Computed values

| crystal | space group | method | remark | result | measured |
|---|---|---|---|---|---|
| zinc-blende gallium mononitride | - | DFT-r2SCAN | - | density 6.11 g/cm³; energy above competing phases 7 meV/atom; cohesive energy 4.46 eV/atom | density 6.095 g/cm³ (zincblende); GaN (P63mc): cohesive energy 4.48 eV per atom |
| Te₀.₃₉As₀.₂₉Ge₀.₂₂Sb₀.₁ glass | - | r²SCAN+rVV10 | a learned potential made the glass | density 5.389 g/cm³; Young's modulus 26.192 GPa; mean coordination 2.877; mean bond length 2.636 Å; formation energy 0.067 eV/atom | - |
| Ga₁₃TlTe₂₀ | No. 146 | r²SCAN+rVV10 | - | density 5.66 g/cm³; energy above competing phases 49 meV/atom; cohesive energy 3.04 eV/atom | - |
| Ba3CaN2F2 | Cm | DFT-r2SCAN | - | density 5.18 g/cm³; energy above competing phases 36 meV/atom; cohesive energy 4.45 eV/atom | - |